{"compound": "orthorhombic MnFe4Co3", "space_group": "Cmm2", "method": "WC", "remark": "another spin order may be lower", "net moment [μB/formula unit]": 16.57}
{"compound": "trigonal InAlWO6", "space_group": "P321", "method": "r²SCAN+rVV10", "net moment [μB/formula unit]": 0.00}
{"compound": "monoclinic Mg3O2(SeO3)", "space_group": "P2/c", "method": "r²SCAN+rVV10", "net moment [μB/formula unit]": 0.00}
{"compound": "orthorhombic AlHf2O3", "space_group": "Cmmm", "method": "DFT-r2SCAN", "net moment [μB/formula unit]": 0.00}
{"compound": "KNi4O5F", "space_group": "Cmmm", "method": "PBE+U", "remark": "another spin order may be lower", "net moment [μB/formula unit]": 5.00}
{"compound": "Cs4FeSbO6", "space_group": "Amm2", "method": "r²SCAN+U", "net moment [μB/formula unit]": 0.00}
{"compound": "orthorhombic nickel orthoborate (Ni3(BO3)2)", "space_group": "Pnnm", "method": "DFT-HSE06", "remark": "in its own antiferromagnetic order", "net moment [μB/formula unit]": 0.00}
{"compound": "monoclinic RaGdAgS3", "space_group": "C2/m", "method": "r²SCAN+rVV10", "net moment [μB/formula unit]": 0.00}
{"compound": "monoclinic Mg3VO4", "space_group": "P2/c", "method": "r²SCAN+U", "net moment [μB/formula unit]": 0.00}
{"compound": "monoclinic Cd2Fe3O8", "space_group": "C2", "method": "r²SCAN+U", "net moment [μB/formula unit]": 2.00}
{"compound": "orthorhombic Ag2HgIn", "space_group": "Pmmn", "method": "r²SCAN+rVV10", "net moment [μB/formula unit]": 0.00}
{"compound": "triclinic Rb12Th6Se19", "space_group": "P1", "method": "r²SCAN+rVV10", "net moment [μB/formula unit]": 0.00}
{"compound": "trigonal SrFeRuO6", "space_group": "P312", "method": "DFT-r2SCAN", "remark": "other calculations of this phase find no net moment", "net moment [μB/formula unit]": 6.00}
{"compound": "monoclinic Ag3V2F14", "space_group": "C2/m", "method": "r²SCAN+U", "net moment [μB/formula unit]": 0.00}
{"compound": "Zr2Ir2FeCo", "space_group": "C2/m", "method": "DFT-r2SCAN", "remark": "another spin order may be lower", "net moment [μB/formula unit]": 4.17}
{"compound": "trigonal SrBe4O5", "space_group": "P321", "method": "DFT-r2SCAN", "net moment [μB/formula unit]": 0.00}